TlTaWO6 in Ima2
functional: r2SCAN
lattice vibrational entropy at 50 K: 43.2 J/(mol K)
lattice vibrational entropy at 100 K: 88.2 J/(mol K)
lattice vibrational entropy at 200 K: 166.5 J/(mol K)
lattice vibrational entropy at 298 K: 230.4 J/(mol K)
lattice vibrational entropy at 600 K: 364.5 J/(mol K)
lattice vibrational entropy at 1000 K: 473.4 J/(mol K)